Calculated properties

thulium oxyiodide (#129), $\mathrm{Eu_{Tm}}$ center by r2SCAN+rVV10 with HSE06 band edges -> unpaired electrons outside 4f shells (charge 0) 6, unpaired electrons outside 4f shells (charge -1) 7
NdMoO4Br (P-1), Mo on Nd's site, site 2i at 0.1 0.36 0.23 by r2SCAN with HSE06 band edges (remark: further charges may be stable) -> unpaired electrons outside 4f shells (charge +3) 0.00, unpaired electrons outside 4f shells (charge +2) 1, unpaired electrons outside 4f shells (charge +1) 2, unpaired electrons outside 4f shells (charge 0) 3, unpaired electrons outside 4f shells (charge -1) 4
AgZnAlF$_6$ (#163), $\mathrm{Pm_{Ag}}$ center by r2SCAN with HSE06 band edges (remark: further charges may be stable) -> unpaired electrons outside 4f shells (charge +2) 0.00, unpaired electrons outside 4f shells (charge +1) 1
BaAl2Ge2O8 (C2/c), Tb on Ba's site by r2SCAN with HSE06 band edges -> unpaired electrons outside 4f shells (charge +1) 0.00, unpaired electrons outside 4f shells (charge 0) 1, unpaired electrons outside 4f shells (charge -1) 0.00
tungsten sulfoselenide (#164), $\mathrm{Pm_{W}}$ center by r2SCAN+rVV10 with HSE06 band edges (remark: further charges may be stable) -> unpaired electrons outside 4f shells (charge 0) 1, unpaired electrons outside 4f shells (charge -1) 0.00
baghdadite (Ca$_3$ZrSi$_2$O$_9$), $\mathrm{Ho_{Ca}}$ center, Wyckoff position 4e at (0.12, 0.17, 0.09) by r2SCAN with HSE06 band edges (remark: further charges may be stable) -> unpaired electrons outside 4f shells (charge +1) 0.00, unpaired electrons outside 4f shells (charge 0) 1